trigonal PtGa2Te4 (#164); r²SCAN; volume per atom 30.9 A^3/atom